DFT results

- Hf4ZnC2Bi [P-6m2]: r2SCAN meta-GGA DOS at the Fermi level (SOC included) 0.44 per eV per atom
- orthorhombic Sc5GeSb2 [Pnma]: r2SCAN meta-GGA DOS at the Fermi level (SOC included) 0.76 per eV per atom
- HgVSbI6 [P312]: r²SCAN+U+rVV10 DOS at the Fermi level (SOC included) 0.42 per eV per atom
- monoclinic Sr3ZnSn3 [C2/m]: r2SCAN meta-GGA DOS at the Fermi level (SOC included) 0.18 per eV per atom
- monoclinic YMg3Pt [P2_1/m]: r2SCAN meta-GGA DOS at the Fermi level (SOC included) 0.50 per eV per atom, cohesive energy with SOC 3.43 eV atom⁻¹
- LaY2Ir7Cu2 [R-3m]: r2SCAN meta-GGA DOS at the Fermi level (SOC included) 0.70 per eV per atom, cohesive energy with SOC 6.04 eV atom⁻¹
- orthorhombic Hf2InB2 [Cmmm]: r2SCAN meta-GGA DOS at the Fermi level (SOC included) 0.30 per eV per atom
- triclinic ScZr3Sn [P-1]: r2SCAN meta-GGA DOS at the Fermi level (SOC included) 0.74 per eV per atom
- monoclinic Ag4SbTe4 [C2/m]: r²SCAN+rVV10 DOS at the Fermi level (SOC included) 0.34 per eV per atom
- tetragonal Ba7Bi3O2 [I4/mmm]: r²SCAN+rVV10 DOS at the Fermi level (SOC included) 0.38 per eV per atom
- monoclinic Mg2ScTa3N6 [C2/m]: r2SCAN meta-GGA DOS at the Fermi level (SOC included) 0.31 per eV per atom, cohesive energy with SOC 6.31 eV atom⁻¹
- Ti4Ni3Ir [R-3m]: r2SCAN meta-GGA DOS at the Fermi level (SOC included) 1.03 per eV per atom, cohesive energy with SOC 5.35 eV atom⁻¹
- monoclinic Sc3SbTe2 [C2/c]: r²SCAN+rVV10 DOS at the Fermi level (SOC included) 0.56 per eV per atom
- orthorhombic V2WCr [Immm]: r2SCAN meta-GGA DOS at the Fermi level (SOC included) 0.95 per eV per atom, cohesive energy with SOC 5.08 eV atom⁻¹
- orthorhombic La3Pd2Pt [Cmmm]: r2SCAN meta-GGA DOS at the Fermi level (SOC included) 0.73 per eV per atom
- orthorhombic LaMg5Pt2 [Immm]: r2SCAN meta-GGA DOS at the Fermi level (SOC included) 0.52 per eV per atom, cohesive energy with SOC 3.50 eV atom⁻¹